First-principles data

Within DFT (r2SCAN), orthorhombic Sr3LaAl3TaO12 (#65) is found to have a net magnetic moment μ of 0.04 μB per atom.
rhombohedral CoTi4(PO4)6 (#148) was studied in r²SCAN+U, where its C11 equals 244 GPa, its C12 equals 105 GPa, its C13 equals 67.9 GPa, its C33 equals 147 GPa, its C44 equals 48.0 GPa and its C14 equals -4.8 GPa.
Within DFT (r2SCAN), rhombohedral Zr3Cu2Al7 (#166) is found to have an ε2^inter(0.5 eV) of 49, an ε2^inter(0.75 eV) of 41, an ε2^inter(1 eV) of 41, an ε2^inter(1.25 eV) of 40, an ε2^inter(1.5 eV) of 32 and an ε2^inter(2 eV) of 26.
HfTa4Si3 (I4/mcm) was studied in hybrid DFT (HSE06), where its electronic density of states near the Fermi level (within about 0.4 eV) equals 0.475 states/eV per atom.
Within DFT (r2SCAN), TaW2Mo (Immm) is found to have an electric field gradient Vzz at Mo of 2.46 ×10²¹ V/m², an EFG asymmetry parameter η at the Mo site of 0.16, a Mo quadrupolar coupling magnitude of 1.31 MHz and a highest NQR transition frequency for Mo of 0.391 MHz.
rhombohedral Rb2FCl (#166) (on the lattice of Cs2FCl) was studied in r²SCAN+rVV10, where its calculated electronic band gap equals 4.86 eV.
Within r²SCAN shifted to the HSE06 gap, orthorhombic Y3Si2O8Cl (#62) is found to have a direct-transition absorption onset at α = 1 × 10⁴ cm⁻¹ of 6.99 eV, a calculated absorption edge offset above Eg of 0.67 eV, a direct-transition absorption onset at α = 10 × 10⁴ cm⁻¹ of 7.72 eV, a direct absorption coefficient at 589 nm of 0.00 per μm and a theoretical maximum power conversion efficiency of a 0.5 μm thick solar cell from direct absorption of 0.0 %.
Within DFT (r2SCAN), trigonal Ba3Hf2ZrO9 (#164) (at 600 K) is found to have a median MFP of heat-carrying phonons of 2.9 nm, a median group velocity of heat-carrying phonons of 3.0 km/s and a median lifetime of the phonons responsible for heat conduction of 1.5 ps.
Within r²SCAN+rVV10, C11H8IN3O (P-1) is found to have a C45 of -2.5 GPa, a C46 of 0.7 GPa and a C56 of -4.5 GPa.
Within DFT (r2SCAN), LaTh4N5 (I4/m) is found to have a bulk modulus K of 174 GPa.
cubic Co3Ni (#221) was studied in DFT (r2SCAN), where its colour parameter L* equals 81, its a* (CIELAB colour) equals 4, its b* value equals 1 and its CIELAB chroma C* equals 4.
Within DFT (r2SCAN), CaAuIn3 (P21/m) is found to have a 450 nm reflectance of 66 %, a 550 nm reflectance of 64 %, a 633 nm reflectance of 66 % and a 650 nm reflectance of 66 %.
HfRuGe2 (Pbam) was studied in DFT (r2SCAN), where its D(EF) equals 0.36 per eV per atom.
orthorhombic SrPdNiAl5 (#44) was studied in DFT (r2SCAN), where its bulk modulus K equals 83 GPa.
rhombohedral La2Al2Ge3 (#166) was studied in DFT (r2SCAN), where its bulk modulus K equals 67 GPa.
Within r²SCAN+rVV10, monoclinic GeSeF (#12) is found to have a 2p-projected electron count per F site in the occupied bands of 5.5 and a VBM-referenced center of mass of the occupied F 2p partial DOS of -4.87 eV.
Within DFT (r2SCAN), trigonal BiGaAsO6 (#163) is found to have a 6s-projected local density of states at the Fermi level per eV per bismuth atom of 0.43, a 6p-projected local density of states at the Fermi level per eV per bismuth atom of 0.017, a 4s-projected local density of states at the Fermi level per eV per gallium atom of 0.004, a 4p-projected local density of states at the Fermi level per eV per gallium atom of 0.015, a 4s-projected local density of states at the Fermi level per eV per arsenic atom of 0.007 and a 4p-projected local density of states at the Fermi level per eV per arsenic atom of 0.019.
Within hybrid DFT (HSE06), monoclinic CuNpI6 (#12) is found to have a calculated electronic band gap of 1.04 eV.
MoOBr2I2 (C2/m) (+1.5% biaxial strain in the (001) plane, other dimensions held) was studied in rVV10, where its lowest zone-center optical phonon frequency (negative if imaginary) equals -139.7 1/cm.
Within r²SCAN+SOC, orthorhombic cobalt monoboride (#62) (remark: The undoped crystal's own electrons and holes change the coefficient by 10 μV/K or more up to 10²¹ per cm³ at 300 K, up to 10²¹ at 600 K and up to 10²¹ at 900 K, and the second set's often at heavier doping and lower temperature too. Those values, of which some even have their sign reversed, hang on the overlap, and on giving electrons and holes the same relaxation time. r2SCAN can close a real gap. HSE06 gives these bands a gap of 0.11 eV) is found to have an intrinsic σ/τ at 300 K of 10 ×10¹⁸ per Ω m s, an intrinsic σ/τ at 600 K of 22 ×10¹⁸ per Ω m s and an intrinsic σ/τ at 900 K of 36 ×10¹⁸ per Ω m s.
Te vacancy in stannite Cu2CdSiTe4 (I-42m) was studied in r²SCAN+rVV10 with HSE06 band edges, where its unpaired-electron count n_unp at a net charge of 0 equals 0.00, its unpaired-electron count n_unp at a net charge of -1 equals 1 and its unpaired-electron count n_unp at a net charge of -2 equals 0.00.
Within r²SCAN+rVV10 shifted to the HSE06 gap, C9H13FN6O3 (P-1) is found to have a n∞ of 1.75, an ε∞ of 3.05, a refractive index at 589 nm of 1.79, a long-wavelength Δn of 0.459, a double refraction for 589 nm light of 0.517 and an Abbe no. of 22.
Within MACE-MPA-0 (machine-learned potential), Ti2WNbRu4 (P4/mmm) is found to have a lowest zone-center optical phonon frequency (negative if imaginary) of 76.41 1/cm.
Ti6MoIn5 (C2/m) was studied in DFT (r2SCAN), where its electric field gradient Vzz at Mo equals -5.00 ×10²¹ V/m², its EFG asymmetry parameter η at the Mo site equals 0.42, its Mo quadrupolar coupling magnitude equals 2.66 MHz and its highest NQR transition frequency for Mo equals 0.772 MHz.
Within rVV10, a two-dimensional structure of monoclinic Hf3SnS8 (#10) (1 layer) is found to have an effective mass of electrons of 0.33 mₑ.
cubic CdS(110) deposited on LaScO3(001) was studied in r²SCAN+rVV10, where its work of separation W_sep equals 1.22 J/m², its shortest interatomic distance across the interface equals 2.28 angstrom and its dipole potential step across the interface equals 0.883 eV.
Within DFT (PBEsol), orthorhombic IrAsTe (#31) is found to have an average volume per atom of 20.3 Å3/atom.
Within SevenNet-0+D3(BJ) (machine-learned potential), ZrSb2O6F2 (P-3m1) is found to have a lowest zone-center optical phonon frequency (negative if imaginary) of -28.68 1/cm.
Within HSE06+SOC, electrons in TlInS2-III (P63/mmc) is found to have a (S²σ/τ)_max at T = 300 K of 4.7 ×10¹⁰ W/(m K² s), a (S²σ/τ)_max at T = 600 K of 12 ×10¹⁰ W/(m K² s) and a (S²σ/τ)_max at T = 900 K of 27 ×10¹⁰ W/(m K² s).
Within DFT (r2SCAN), Mg5In6Al (Immm) is found to have a minimum magnesium–indium bond distance d_min of 3.09 angstrom and a minimum magnesium–aluminum bond distance d_min of 3.14 angstrom.
Within r²SCAN+rVV10, against HSE06's band edges, As on the Se site (AsSe) in tetragonal CdBe3Se4 (#121) is found to have an acceptor level above the VBM of 1.19 eV, an energy separation between the deepest defect level and the nearest band edge of 1.19 eV, an E_peak of the acceptor emission of 1.96 eV and a defect capture barrier Eb (classical) of 2.54 eV.
Within DFT (r2SCAN), CuScOS (R-3m) is found to have a root-mean-square displacement of copper along the c axis at 298 K of 0.117 angstrom, a u_rms,⊥c(Cu, 298 K) of 0.111 angstrom, a root-mean-square displacement of scandium along the c axis at 298 K of 0.072 angstrom, a u_rms,⊥c(Sc, 298 K) of 0.072 angstrom, a root-mean-square displacement of oxygen along the c axis at 298 K of 0.072 angstrom and a u_rms,⊥c(O, 298 K) of 0.079 angstrom.